Calculated properties

When Mg2Sb3As (C2) is calculated with OFR2, the cell volume (12 atoms) is 340.4 Å³.

When orthorhombic TaW₃ (#40) is calculated with DFT-r2SCAN, the volume of the unit cell (16 atoms) is 266.7 Å³.